r2SCAN meta-GGA predicts that Ni2Pt4Cu3 (C2/m) has a magnetisation of 0.26 T and a spin polarisation at Fermi level of -43 %.